First-principles data

crystal; symmetry; method; result
U2CoC2H; Immm; DFT (r2SCAN); "saturation magnetic polarisation J_s 0.37 T; Fermi-level spin polarization 67 %"
Ir₂MgCa₂; C2/c; DFT (r2SCAN); "saturation magnetic polarisation J_s 0.052 T; Fermi-level spin polarization -1 %"
LiK₂F₄; C2/m; DFT (r2SCAN); "saturation magnetic polarisation J_s 0.12 T; Fermi-level spin polarization -100 %"
CeAmCl6; P-6; r2SCAN+U; saturation magnetic polarisation J_s 0.39 T
Fe₃LiCs₂F₁₂; R3̄m; r2SCAN+U; saturation magnetic polarisation J_s 0.21 T
RbBeTiSe3; P21/m; r2SCAN+rVV10; "saturation magnetic polarisation J_s 0.080 T; Fermi-level spin polarization 100 %"
U₆Pd₄Rb₂S₁₇; P4/mnc; DFT (r2SCAN); saturation magnetic polarisation J_s 0.20 T
HgYbF₄; P4/mmm; DFT (r2SCAN); "saturation magnetic polarisation J_s 0.093 T; Fermi-level spin polarization -80 %"
LiCrVP₄O₁₄; P1; r2SCAN+U; saturation magnetic polarisation J_s 0.18 T
NiCo₈Hf₃; R3m; DFT (r2SCAN); "saturation magnetic polarisation J_s 0.78 T; Fermi-level spin polarization -45 %"
PuB₃F₁₂; P6₃/m; r2SCAN+U; saturation magnetic polarisation J_s 0.28 T